Calculated properties

According to HSE06, intermetallic La2AgCu (Amm2) has a conventional cell volume of 220.7 Å³ and a number of atoms in the cell of 8.

At the r²SCAN+rVV10 level, rhombohedral CrCl3 shows a volume of the conventional unit cell (hexagonal axes, 24 atoms) of 530.2 Å³ and a volume per atom of 22.09 Å³.

At the PBE level, intermetallic NbRh2 (Pnma) shows a cell volume (Z = 4) of 183.4 Å³ and a volume per atom of 15.28 Å³.

According to MACE-MPA-0 (machine-learned potential), β-cristobalite SiO2 (I-42d) has a unit cell volume (Z = 4) of 189.5 Å³.

At the r2SCAN level, Na3Sm2YS6 (sodium samarium yttrium sulfide) (C2/m) shows a unit cell volume of 560.6 Å³ and a number of formula units Z of 2.

At the r²SCAN+rVV10 level, intermetallic Gd3MgAu4 (Im-3m) shows a conventional cell volume of 352.8 Å³ and a number of atoms in the cell of 16.

According to r2SCAN, Na7Y2(P3O10)(P2O7)2 (P2/c) has a conventional cell volume of 1059 Å³ and a number of formula units Z of 2.

According to PBE, In4GaSbAs4 (I-4m2) has a unit-cell volume of 600.2 Å³ and a number of formula units Z of 2.